Calculated properties

orthorhombic Ca₂CuMgPd (Imm2, No. 44); PBE; conventional cell volume (Z = 2): 232.3 Å³
triclinic Br₈CeHg₂K (P1̄, No. 2); r²SCAN+rVV10; conventional cell volume (12 atoms): 413.5 Å³; volume per atom: 34.46 Å³